Crystal  Symmetry  Method  Result
BaCo2(AsO4)2 (barium cobalt arsenate)  R-3  r2SCAN+U  energy above the convex hull 0.0 meV per atom; ρ 5.19 g/cm3
C12H20N2O2S  P21  r2SCAN+rVV10  minimum hydrogen–nitrogen bond distance d_min 1.02 Å; minimum carbon–hydrogen bond distance d_min 1.09 Å; minimum carbon–nitrogen bond distance d_min 1.18 Å; minimum carbon–oxygen bond distance d_min 1.23 Å; minimum carbon–sulfur bond distance d_min 1.59 Å